DFT results

When Mo2 Ni1 Rh1 (I4/mmm) is calculated with LDA, the unit cell volume is 106.6 Å³, the number of formula units Z is 2 and the volume per atom is 13.32 Å³.
When Ga1 In2 N4 Sc1 (Amm2) is calculated with r2SCAN, the volume of the conventional unit cell (16 atoms) is 228.1 Å³.
We ran PET-OMAD-S (machine-learned potential) on B2 TiZn (Pm3̄m) and found that its cell volume (Z = 1) is 29.76 Å³.
We ran r2SCAN on Al2 B1 Ga1 N4 (Pc) and found that its volume of the conventional unit cell (16 atoms) is 159.4 Å³.
We ran LDA on Al1 Br4 Cu1 (I4̄) and found that its conventional cell volume (12 atoms) is 317.6 Å³ and its volume per atom is 26.47 Å³.
When Co2AlSi (P21) is calculated with r2SCAN, the unit cell volume is 89.68 Å³ and the number of atoms in the cell is 8.
We ran PBE on Au1 In2 (R3m) and found that its volume of the conventional unit cell (hexagonal axes, 9 atoms) is 224.2 Å³.
When In3 Ni1 Sn2 Y3 (P6̄2m) is calculated with SevenNet-0 (machine-learned potential), the conventional cell volume is 218.7 Å³, the number of atoms in the cell is 9 and the volume per atom is 24.30 Å³.